First-principles data

triclinic C$_{13}$H$_{11}$NSSe in P$\bar{1}$ by HSE -> calculated electronic band gap 3.02 eV
monoclinic Ga(NH$_{3}$)$_{3}$F$_{3}$ in P2$_{1}$/c by r2SCAN+rVV10 -> formation energy relative to the convex hull 0.0 meV/atom, atomisation energy per atom 3.68 eV atom⁻¹, crystallographic density D$_{x}$ 2.41 g/cm3
Y2Au2GeSi in P3m1 by r²SCAN -> real relative permittivity (n² − k²) at 633 nm -1.0, imaginary part of the dielectric function at 633 nm 28
Ba4RhSbO8 in Cmmm, holes by HSE06 with spin–orbit coupling -> Seebeck coefficient (1e+18 cm⁻³ doping, 600 K) 741 μV K⁻¹, Seebeck coefficient (1e+19 cm⁻³ doping, 600 K) 543 μV K⁻¹, Seebeck coefficient (1e+20 cm⁻³ doping, 600 K) 347 μV K⁻¹, Seebeck coefficient (1e+21 cm⁻³ doping, 600 K) 163 μV K⁻¹
rhombohedral CuAl$_{2}$Cr$_{3}$S$_{8}$ in R3m by r²SCAN -> formation energy relative to the convex hull 0.0 meV/atom, atomisation energy per atom 4.33 eV atom⁻¹, crystallographic density D$_{x}$ 3.59 g/cm3
orthorhombic Sr$_{3}$Bi$_{4}$ in Cmcm by r2SCAN+rVV10 -> Sr 4d partial density of states at the Fermi level per eV per Sr atom 0.16, Bi 6s partial density of states at the Fermi level per eV per Bi atom 0.022, Bi 6p partial density of states at the Fermi level per eV per Bi atom 0.31
orthorhombic ZrNiSi$_{2}$ in Pmn2$_{1}$ by HSE -> E$_{f}$ -0.69 eV atom⁻¹
CaMoF6 in C2/m by r2SCAN+U -> mean Bader effective charge Q$_{B}$ of Ca 1.72 e, mean Bader effective charge Q$_{B}$ of Mo 2.67 e, mean Bader effective charge Q$_{B}$ of F -0.73 e
orthorhombic Sm$_{3}$Tl$_{5}$ in Cmcm by r²SCAN -> elastic constant C$_{44}$ 19.9 GPa, elastic constant C$_{55}$ 25.1 GPa, elastic constant C$_{66}$ 30.5 GPa
tetragonal La$_{5}$Si$_{3}$O in I4/mcm by r²SCAN -> volume 26.1 Å^3/atom
monoclinic RbAu$_{2}$Tl$_{2}$ in C2/m by r²SCAN -> abs. cross section per particle volume (small sphere in water, 400–700 nm) 22 μm²/μm³, abs. cross section per particle volume (small sphere in water, 700–1350 nm) 7.1 μm²/μm³
monoclinic LiAg$_{2}$IrF$_{8}$ in P2/m by r2SCAN+rVV10 -> calculated electronic band gap 0.22 eV
orthorhombic Sr$_{2}$Al$_{3}$Si in Pmm2 by r²SCAN -> elastic constant C$_{11}$ 125 GPa, elastic constant C$_{12}$ 14.8 GPa, elastic constant C$_{13}$ 35.2 GPa, elastic constant C$_{22}$ 76.5 GPa, elastic constant C$_{23}$ 12.8 GPa, elastic constant C$_{33}$ 135 GPa
rhombohedral Lu$_{2}$In$_{2}$GaN$_{5}$ in R$\bar{3}$m by GGA-PBEsol -> lowest zone-centre optic mode frequency (negative when imaginary) 53.49 cm⁻¹
orthorhombic Ba$_{3}$Pt$_{2}$Zn$_{2}$ in Immm by r²SCAN -> λ at the reflectance dip 420 nm, reflectivity at the dip wavelength 37 %
NaScGe2O6 in C2/c, (22-1) surface by r²SCAN -> γ$_{surf}$ 1.04 J m⁻²